DFT results

LDA gives La2YInN (P4/mmm) a volume of the conventional unit cell of 119.8 Å³ and a number of atoms in the cell of 5.

GGA-PBE predicts that InAlZnO4 (R3m, #160) has a volume of the unit cell (hexagonal axes, Z = 3) of 244.0 Å³.